Computed values

PBE gives Au a unit-cell volume (4 atoms) of 71.52 Å³.
r²SCAN+D3(BJ)-ATM predicts that Magnéli phase Ti₉O₁₇ has a cell volume (52 atoms) of 541.8 Å³.
r²SCAN+rVV10 predicts that NiHf₄Te₃ (No. 129) has a conventional cell volume (16 atoms) of 372.3 Å³.
r2SCAN predicts that Fr₃KBr₂Cl₂ (No. 65) has a volume of the conventional unit cell of 719.2 Å³ and a number of formula units Z of 2.
LDA predicts that BaSrAu₂P₂ (No. 44) has a unit-cell volume of 560.5 Å³ and a number of formula units Z of 4.
optPBE-vdW gives RbKMg₂BiSb (No. 39) a volume of the unit cell of 1652 Å³, a number of atoms in the cell of 48 and a volume per atom of 34.41 Å³.
r²SCAN+U gives alpha-TiO a unit cell volume (20 atoms) of 222.4 Å³.
SCAN predicts that Pd₂InMg (No. 225) has a unit cell volume (16 atoms) of 260.5 Å³.
HSE06 gives Sc₂YAlN₄ (No. 156) a unit cell volume of 110.6 Å³, a number of atoms in the cell of 8 and a volume per atom of 13.82 Å³.
PET-MAD-S 1.6+D3(BJ) (machine-learned potential) predicts that MgSbSe₃ (No. 148) has a cell volume V (hexagonal axes, Z = 6) of 775.6 Å³ and a volume per atom of 25.85 Å³.
PBEsol predicts that B20 PtAl has a unit cell volume (Z = 4) of 115.4 Å³ and a volume per atom of 14.42 Å³.
PBEsol gives Hf₉W₄S (No. 194) a unit cell volume (Z = 2) of 541.8 Å³.